{"formula": "alpha-B6O", "xc": "BLYP", "volume of the conventional unit cell (hexagonal axes, Z = 6) [Å³]": 314.6}
{"formula": "lithium oxide (LiO8)", "sg": "#12", "xc": "DFT (LDA)", "volume of the conventional unit cell (18 atoms) [Å³]": 165.7}
{"formula": "Zr3Rh intermetallic", "sg": "#121", "xc": "DFT-r2SCAN", "volume of the conventional unit cell (32 atoms) [Å³]": 660.8}
{"formula": "Ga4PAs2Sb", "sg": "#8", "xc": "PET-OMat-S (machine-learned potential)", "volume of the conventional unit cell [Å³]": 392.5, "number of formula units Z": 2}
{"formula": "Sb4STe5", "sg": "#2", "xc": "PET-OMAD-S+D3(BJ) (machine-learned potential)", "volume of the conventional unit cell [Å³]": 283.7, "number of atoms in the cell": 10, "volume per atom [Å³]": 28.37}
{"formula": "Pb2STe", "sg": "#156", "xc": "SCAN", "volume of the conventional unit cell [Å³]": 125.6, "number of formula units Z": 1}
{"formula": "AlCuCOCl4", "sg": "#2", "xc": "r2SCAN+rVV10", "volume of the conventional unit cell (16 atoms) [Å³]": 362.2}
{"formula": "Cs2Tl7F9", "sg": "R3", "xc": "DFT-r2SCAN", "volume of the conventional unit cell (hexagonal axes, 54 atoms) [Å³]": 1282}
{"formula": "GaInSSe", "sg": "#160", "xc": "HSE06+D3(BJ)", "volume of the conventional unit cell (hexagonal axes) [Å³]": 582.7, "number of atoms in the cell": 24}
{"formula": "TiZn7 intermetallic", "sg": "#225", "xc": "DFT-HSE06", "volume of the conventional unit cell [Å³]": 487.5, "number of atoms in the cell": 32, "volume per atom [Å³]": 15.23}
{"formula": "ZnSi2O5", "sg": "C2/c", "xc": "rigid-ion Morse (force field)", "volume of the conventional unit cell (Z = 4) [Å³]": 321.7}
{"formula": "potassium lanthanum selenide (KLaSe2)", "sg": "#166", "xc": "DFT-PBEsol", "volume of the conventional unit cell (hexagonal axes, 12 atoms) [Å³]": 376.3, "volume per atom [Å³]": 31.35}
{"formula": "Pt3Ti2NiAl9 intermetallic", "sg": "#146", "xc": "EAM (force field)", "volume of the conventional unit cell (hexagonal axes) [Å³]": 789.1, "number of formula units Z": 3, "volume per atom [Å³]": 17.54}
{"formula": "roquesite (InCuS2)", "xc": "DFT-r2SCAN", "volume of the conventional unit cell [Å³]": 338.9, "number of atoms in the cell": 16, "volume per atom [Å³]": 21.18}
{"formula": "MgPb2SSe2", "sg": "#44", "xc": "DFT-PBEsol", "volume of the conventional unit cell (12 atoms) [Å³]": 298.5, "volume per atom [Å³]": 24.87}
{"formula": "lanthanum vanadium oxide (LaVO4)", "sg": "#14", "xc": "BEEF-vdW", "volume of the conventional unit cell [Å³]": 346.6, "number of atoms in the cell": 24}
{"formula": "CaCo2Sn7", "sg": "I4/mmm", "xc": "DFT-HSE06", "volume of the conventional unit cell (Z = 2) [Å³]": 435.0, "volume per atom [Å³]": 21.75}
{"formula": "zirconium titanium hydride (ZrTi2H4)", "sg": "#227", "xc": "DFT-r2SCAN", "volume of the conventional unit cell (56 atoms) [Å³]": 536.5, "volume per atom [Å³]": 9.580}
{"formula": "AlMnPd6 intermetallic", "sg": "#123", "xc": "DFT-HSE06", "remark": "doubtful", "volume of the conventional unit cell (Z = 1) [Å³]": 118.5}
{"formula": "barium strontium sulfide (BaSr2S3)", "sg": "#71", "xc": "DFT-HSE06", "volume of the conventional unit cell [Å³]": 371.0, "number of formula units Z": 2}
{"formula": "HfTiCN", "sg": "P3m1", "xc": "PET-OMAD-S (machine-learned potential)", "volume of the conventional unit cell [Å³]": 43.09, "number of formula units Z": 1, "volume per atom [Å³]": 10.77}
{"formula": "GaAlPAs", "sg": "P3m1", "xc": "PET-MAD-S 1.6 (machine-learned potential)", "volume of the conventional unit cell [Å³]": 86.55, "number of formula units Z": 1, "volume per atom [Å³]": 21.64}
{"formula": "titanium palladium platinum silicide (Ti3PdPt2Si3)", "sg": "#156", "xc": "DFT-r2SCAN", "volume of the conventional unit cell [Å³]": 154.9, "number of formula units Z": 1, "volume per atom [Å³]": 17.21}
{"formula": "lead zirconium titanium oxide (Pb3ZrTi2O9)", "sg": "#65", "xc": "DFT-PBEsol", "volume of the conventional unit cell [Å³]": 383.4, "number of formula units Z": 2}
{"formula": "Cs3Ag3Bi2", "sg": "R-3m", "xc": "DFT-r2SCAN", "volume of the conventional unit cell (hexagonal axes, 24 atoms) [Å³]": 936.5}
{"formula": "LaRhP", "sg": "I41md", "xc": "DFT-r2SCAN", "volume of the conventional unit cell [Å³]": 246.6, "number of formula units Z": 4}
{"formula": "GaInPAs", "sg": "#25", "xc": "DFT-r2SCAN", "volume of the conventional unit cell (4 atoms) [Å³]": 96.68}
{"formula": "half-Heusler BiPtLu", "sg": "#216", "xc": "DFT-PBEsol", "volume of the conventional unit cell [Å³]": 285.1, "number of atoms in the cell": 12}
{"formula": "indium gallium aluminum phosphide (InGa11Al4P16)", "sg": "#121", "xc": "r2SCANh", "volume of the conventional unit cell (64 atoms) [Å³]": 1315}
{"formula": "silver copper gallium oxide (AgCuGa2O4)", "sg": "#187", "xc": "DFT-PBEsol", "volume of the conventional unit cell (Z = 1) [Å³]": 91.23}
{"formula": "nickel boride (Ni5B3)", "sg": "#12", "xc": "DFT-r2SCAN", "volume of the conventional unit cell [Å³]": 273.3, "number of atoms in the cell": 32, "volume per atom [Å³]": 8.540}
{"formula": "palladium silicide (Pd3Si)", "sg": "#12", "xc": "DFT-r2SCAN", "volume of the conventional unit cell (Z = 4) [Å³]": 231.2}